r2SCAN+rVV10 predicts that Ta(111) on an In<sub>6</sub>S<sub>7</sub>(001) substrate has a shortest distance across the interface of 2.39 Å and a dipole potential step across the interface of -0.97 eV.
r2SCAN+rVV10 gives Zr<sub>5</sub>Si<sub>3</sub>(10-10) on a hexagonal Si<sub>3</sub>N<sub>4</sub>(10-10) substrate a shortest distance across the interface of 2.31 Å and a dipole potential step across the interface of -1.36 eV.
r2SCAN+rVV10 predicts that CoPt(001) on a PbS(100) substrate has a shortest distance across the interface of 2.21 Å.
r2SCAN+rVV10 gives MgAg(100) on a Bi<sub>12</sub>SiO<sub>20</sub>(100) substrate a shortest distance across the interface of 1.91 Å.
r2SCAN+rVV10 gives Pt<sub>2</sub>B(0001) on a NiO(100) substrate a shortest distance across the interface of 2.21 Å and a dipole potential step across the interface of 1.19 eV.
r2SCAN+rVV10 gives Fm-3m Pt(100) on I-4 ZnAl2Te4(100) a shortest distance across the interface of 2.41 Å and a dipole potential step across the interface of 0.353 eV.
r2SCAN+rVV10 predicts that TiB<sub>2</sub>(10-11) on a TiCoSb(110) substrate has a shortest distance across the interface of 2.16 Å and a dipole potential step across the interface of 0.52 eV.
r2SCAN+rVV10 predicts that P-6m2 TaN(10-10) on I41/a HfGeO4(112) has a shortest distance across the interface of 2.00 Å and a dipole potential step across the interface of -0.230 eV.
r2SCAN+rVV10 gives P-43m Cu3NbS4(110) on F-43m BN(110) a shortest distance across the interface of 1.92 Å.
r2SCAN+rVV10 predicts that SrTl(100) on an In<sub>4</sub>Te<sub>3</sub>(100) substrate has a shortest distance across the interface of 3.19 Å and a dipole potential step across the interface of -1.88 eV.
r2SCAN+rVV10 gives TiAl(001) on a Lu<sub>2</sub>O<sub>3</sub>(100) substrate a shortest distance across the interface of 1.96 Å and a dipole potential step across the interface of 0.41 eV.
r2SCAN+rVV10 predicts that SnS<sub>2</sub>(0001) on a Si(111) substrate has a shortest distance across the interface of 2.15 Å.
r2SCAN+rVV10 gives MoP(10-11) on a NbP(001) substrate a shortest distance across the interface of 2.44 Å.
r2SCAN+rVV10 predicts that cubic C(111) on a Sm<sub>2</sub>O<sub>2</sub>S(0001) substrate, lattice match 2 has a shortest distance across the interface of 1.44 Å.
r2SCAN+rVV10 predicts that Al(110) on a Bi<sub>2</sub>O<sub>2</sub>Se(103) substrate has a shortest distance across the interface of 1.82 Å.
r2SCAN+rVV10 predicts that LaPb<sub>3</sub>(111) on a BaZnO<sub>2</sub>(10-10) substrate has a shortest distance across the interface of 2.09 Å and a dipole potential step across the interface of 1.14 eV.